DFT results

Crystal & Space group & Method & Result \\
\hline
AgSc2AsTe2 & R-3m, rhombohedral & r2SCAN+rVV10, quasi-harmonic to first order, at constant pressure, with the electrons' part, if any & constant-pressure heat capacity C_p at room temperature computed with the r2SCAN functional 147.6 J/(mol K) \\
Lu6Ni2Sn & Immm & r²SCAN & energy above hull (E_hull) 21 meV per atom; cohesive energy per atom 4.71 eV/atom; electronic DOS g(E_F) 0.65 per eV per atom; unrenormalised electronic heat capacity coefficient 13.68 mJ/(mol K²); calculated density 10.17 g cm⁻³; E_form (SOC) -0.433 eV/atom \\